Experimental results

formula & method & unit cell volume [Å³] \\
\hline
LaS2 (tetragonal (pseudocubic), P4/nmm, Z = 2) & experiment & 137 \\
Ni3N (P6322, Z = 2) & experiment & 80 \\